Task: estimate the r²SCAN result for As₅GeSc₆ (C2/m).
Answer: wavelength (dip in reflectance) 620 nm and reflectance (dip in reflectance) 37 %

Task: estimate the r²SCAN+rVV10 result for potassium antimonide (K₄Sb₃) (Cmcm).
Answer: reflectance (450 nm) 22 %, reflectance (550 nm) 30 %, reflectance (633 nm) 26 % and reflectance (650 nm) 25 %

Task: estimate the r²SCAN+rVV10 result for C2H5CdN3O5S (P-1).
Answer: electrons per atom (filled shells, N 2p) 3.6, band centre from the valence band top (filled shells, N 2p) -4.70 eV, electrons per atom (filled shells, H 1s) 0.5, band centre from the valence band top (filled shells, H 1s) -6.90 eV, electrons per atom (filled shells, S 3p) 1.2 and band centre from the valence band top (filled shells, S 3p) -5.80 eV

Q: What does r²SCAN give for the Ac-Rh compound Ac₄Rh₃ (C2/m)?
A: The permittivity at 633 nm (ε1) is 6.2 and the permittivity at 633 nm (ε2) is 19.

Task: estimate the r²SCAN+rVV10 result for KSSiTe₂Tl (C2/m).
Answer: mean Bader charge (K) 0.82 e, mean Bader charge (Tl) 0.45 e, mean Bader charge (Si) 1.69 e, mean Bader charge (Te) -0.77 e and mean Bader charge (S) -1.41 e

Task: estimate the r²SCAN result for the Fe-Ni-Al compound FeNi₅Al₄ (P4/mmm).
Answer: resistivity times mean free path along worst axis 11.6 ×10⁻¹⁶ Ω m² and spin polarisation of current 26 %

Task: estimate the r²SCAN+U result for indium gallium vanadium fluoride (InGaVF₆) (P312).
Answer: bulk modulus 40 GPa

Q: What does r²SCAN+rVV10 give for H9Si3N (P-1)?
A: The nearest neighbours (H–Si) is 1.48 Å and the nearest neighbours (N–Si) is 1.73 Å.